DFT results

Calculations on Cu3Au-type PdCu$_{3}$ with GGA-PBEsol yield a bulk resistivity at room temperature of 3 micro-ohm cm.

Calculations on Mg$_{6}$RhCd$_{2}$ in P-62m with GGA-PBEsol yield a bulk resistivity at room temperature of 10 micro-ohm cm.

In the lab, K (Im-3m) shows a resistivity of 6.15 μΩ cm (DC). With r²SCAN, we obtain for K in Im-3m a bulk resistivity at room temperature of 3 micro-ohm cm.

With GGA-PBEsol, we obtain for NbRh in P4/mmm (remark: doubtful) a bulk resistivity at room temperature of 15 micro-ohm cm.